Within r2SCAN and HSE06, EuAl3(BO3)4 (europium aluminum borate) (C2, no. 5) is found to have a maximum e33 over all directions of 1.50 C/m2, a maximum longitudinal piezoelectric strain coefficient of 11.8 pC/N, a max. shear d coefficient of 41.6 pC/N, an unsigned hydrostatic piezo coefficient dh of 0.0 pC/N, a maximum g33 over all directions of 95.5 mV m/N and a maximum thickness-mode electromechanical coupling coefficient k_t² of 5.1 %.

Cr3B7O13Cl (F-43c) was studied in r2SCAN+U and HSE06, where its maximum e33 over all directions equals 1.18 C/m2, its maximum longitudinal piezoelectric strain coefficient equals 6.9 pC/N, its max. shear d coefficient equals 11.9 pC/N, its unsigned hydrostatic piezo coefficient dh equals 0.0 pC/N, its maximum g33 over all directions equals 50.1 mV m/N and its maximum thickness-mode electromechanical coupling coefficient k_t² equals 3.8 %.

Within r2SCAN, Ge3N4 (germanium nitride) (I-43d, no. 220) is found to have a maximum e33 over all directions of 0.28 C/m2, a maximum longitudinal piezoelectric strain coefficient of 0.9 pC/N, a max. shear d coefficient of 1.5 pC/N, an unsigned hydrostatic piezo coefficient dh of 0.0 pC/N, a maximum g33 over all directions of 8.7 mV m/N and a maximum thickness-mode electromechanical coupling coefficient k_t² of 0.2 %.

WMnZn2N4 (I-42m, no. 121) was studied in r2SCAN and HSE06, where its maximum e33 over all directions equals 0.36 C/m2, its maximum longitudinal piezoelectric strain coefficient equals 2.3 pC/N, its max. shear d coefficient equals 6.4 pC/N, its unsigned hydrostatic piezo coefficient dh equals 0.0 pC/N, its maximum g33 over all directions equals 20.9 mV m/N and its maximum thickness-mode electromechanical coupling coefficient k_t² equals 0.5 %.

Within r2SCAN, Mg2InVN4 (Pmn21) is found to have a maximum e33 over all directions of 1.10 C/m2, a maximum longitudinal piezoelectric strain coefficient of 8.8 pC/N, a max. shear d coefficient of 10.8 pC/N, an unsigned hydrostatic piezo coefficient dh of 1.0 pC/N, a maximum g33 over all directions of 67.1 mV m/N and a maximum thickness-mode electromechanical coupling coefficient k_t² of 4.6 %.

Li2ZnGeS4 (Pc) was studied in r2SCAN, where its maximum e33 over all directions equals 0.23 C/m2, its maximum longitudinal piezoelectric strain coefficient equals 4.2 pC/N, its max. shear d coefficient equals 7.6 pC/N, its unsigned hydrostatic piezo coefficient dh equals 0.8 pC/N, its maximum g33 over all directions equals 62.3 mV m/N and its maximum thickness-mode electromechanical coupling coefficient k_t² equals 0.9 %.

Within r2SCAN, Al4CaS7 (Pmn21, no. 31) is found to have a maximum e33 over all directions of 0.37 C/m2, a maximum longitudinal piezoelectric strain coefficient of 10.4 pC/N, a max. shear d coefficient of 23.2 pC/N, an unsigned hydrostatic piezo coefficient dh of 7.3 pC/N, a maximum g33 over all directions of 141 mV m/N and a maximum thickness-mode electromechanical coupling coefficient k_t² of 4.3 %.

Within r2SCAN+rVV10 and r2SCAN, WSe2 (tungsten diselenide) (P-6m2, no. 187) is found to have a maximum e33 over all directions of 0.17 C/m2, a maximum longitudinal piezoelectric strain coefficient of 1.1 pC/N, a max. shear d coefficient of 2.2 pC/N, an unsigned hydrostatic piezo coefficient dh of 0.0 pC/N, a maximum g33 over all directions of 8.5 mV m/N and a maximum thickness-mode electromechanical coupling coefficient k_t² of 0.1 %.

Within r2SCAN, Zn3CdS4 (P-43m, no. 215) is found to have a maximum e33 over all directions of 0.21 C/m2, a maximum longitudinal piezoelectric strain coefficient of 2.6 pC/N, a max. shear d coefficient of 4.6 pC/N, an unsigned hydrostatic piezo coefficient dh of 0.0 pC/N, a maximum g33 over all directions of 33.4 mV m/N and a maximum thickness-mode electromechanical coupling coefficient k_t² of 0.5 %.

La4As2O3S6 (Iba2, no. 45) was studied in r2SCAN, where its maximum e33 over all directions equals 0.13 C/m2, its maximum longitudinal piezoelectric strain coefficient equals 2.4 pC/N, its max. shear d coefficient equals 6.6 pC/N, its unsigned hydrostatic piezo coefficient dh equals 1.6 pC/N, its maximum g33 over all directions equals 20.3 mV m/N and its maximum thickness-mode electromechanical coupling coefficient k_t² equals 0.2 %.

Within r2SCAN+U and HSE06, ScNiTeO6 (P42nm, no. 102) is found to have a maximum e33 over all directions of 0.73 C/m2, a maximum longitudinal piezoelectric strain coefficient of 5.1 pC/N, a max. shear d coefficient of 12.0 pC/N, an unsigned hydrostatic piezo coefficient dh of 2.3 pC/N, a maximum g33 over all directions of 41.1 mV m/N and a maximum thickness-mode electromechanical coupling coefficient k_t² of 1.9 %.

Within r2SCAN+U and HSE06, MoCrLaCaO6 (Pc, no. 7) is found to have a maximum e33 over all directions of 0.17 C/m2, a maximum longitudinal piezoelectric strain coefficient of 1.7 pC/N, a max. shear d coefficient of 2.6 pC/N, an unsigned hydrostatic piezo coefficient dh of 0.4 pC/N, a maximum g33 over all directions of 10.0 mV m/N and a maximum thickness-mode electromechanical coupling coefficient k_t² of 0.1 %.

Within r2SCAN+U and HSE06, V2LiO5 (Pmn21, no. 31) is found to have a maximum e33 over all directions of 0.94 C/m2, a maximum longitudinal piezoelectric strain coefficient of 6.5 pC/N, a max. shear d coefficient of 12.8 pC/N, an unsigned hydrostatic piezo coefficient dh of 8.8 pC/N, a maximum g33 over all directions of 67.0 mV m/N and a maximum thickness-mode electromechanical coupling coefficient k_t² of 4.3 %.